Computed values

Within r²SCAN, an isolated Cu impurity in HfTa2C3 in P-3m1 is found to have a copper heat of solution of 2.61 eV, an enthalpy of dissolution per Cu atom at saturation of 2.61 eV, a Cu-induced volume change per dopant atom of 8.8 Å^3 and an enthalpy of solution at saturation relative to that from the pure element of 0.00 eV.

The F-C pair (F_i–C_i) in 4H-SiC was studied in r²SCAN (remark: the host may rearrange around C_i–F_i(+3)), where its metastable transition level ε(3+/2+) measured from the VBM equals 0.64 eV.

Within r²SCAN, BeGePAs in I212121 is found to have a wavenumber of the lowest-lying optical phonon at the Brillouin zone centre (negative if imaginary) of 123.7 1/cm, a mean phonon thermal conductivity κph at a temperature of 300 K of 45.87 W m⁻¹ K⁻¹ and an average lattice thermal conductivity of the isotopically pure crystal at 300 K of 51.10 W m⁻¹ K⁻¹.

Within r²SCAN, MoCo4Pt in F-43m is found to have a d(log moment)/d(log volume) of 1.01 and a K of 228 GPa.

Within r²SCAN+rVV10, CuOF2 in C2/m is found to have a largest local spin moment inside an integration sphere of 0.76 μB.

Within GGA-PBEsol, a (10-10) slab of La4In3 in R-3 (8.4 Å thick film) is found to have an E_surf of 0.87 J/m2.

HfCu2 in P6/mmm was studied in r²SCAN (remark: metallic, and in good metals electrons carry most of the heat), where its B/G equals 2.57, its P-wave velocity VP equals 4.33 km s⁻¹, its shear-wave speed cs equals 2.19 km s⁻¹, its Debye velocity equals 2.46 km s⁻¹, its TD equals 298 K and its minimum lattice thermal conductivity equals 0.81 W m⁻¹ K⁻¹.

Within r²SCAN, PdU2S4 in Fdd2 is found to have an electron band mass of 5.00 m0.

Ti2Pt3 in C2/m was studied in EAM (force field), where its wavenumber of the lowest-lying optical phonon at the Brillouin zone centre (negative if imaginary) equals 92.87 1/cm.

Zn3S2Se in P-4m2 was studied in HSE, where its calculated electronic band gap equals 2.85 eV.

Within r²SCAN, YMgSi3 in Cmcm is found to have an average Bader charge of Y of 1.61 e, an average Bader charge of Mg of 1.60 e and an average Bader charge of Si of -1.07 e.

ordered Rb0.5Li0.5IO3 in Pm was studied in r²SCAN+rVV10, where its V/N equals 18.5 Å^3/atom.